First-principles data

* Pt₄Co (I4/m): PBEsol+SOC total spin moment 2.82 μB per formula unit
* RhNiCo₂Ru₂ (Pmm2): optPBE-vdW (remark: another spin order may be lower) total spin moment 3.49 μB per formula unit
* LiLuF4 (P-42c): r2SCAN meta-GGA total spin moment 0.00 μB per formula unit
* cubic NiRbF₃: LAK total spin moment 0.00 μB per formula unit
* inverse Heusler CoFe₂Ge: DFT (PBE) total spin moment 5.10 μB per formula unit
* Sr5O4 (P4/nmm): r2SCAN meta-GGA (remark: the magnetic order is undecided) total spin moment 0.21 μB per formula unit
* Ni₁₆V₆As₇ (Fm-3m): DFT (PBE) (remark: another spin order may be lower) total spin moment 10.58 μB per formula unit
* W₂LuB₆ (P6/mmm): r2SCAN meta-GGA total spin moment 0.00 μB per formula unit
* LuHoS₃ (R3): r2SCAN meta-GGA (remark: 4f moments left out) total spin moment 0.00 μB per formula unit
* PdMgCl₄ (P-1): r2SCAN meta-GGA total spin moment 0.00 μB per formula unit
* Li₃NaN₄ (Cmmm): r2SCAN meta-GGA total spin moment 0.00 μB per formula unit
* RuKOCl₄ (C2/m): HSE06+D3(BJ) (remark: another spin order may be lower) total spin moment 1.00 μB per formula unit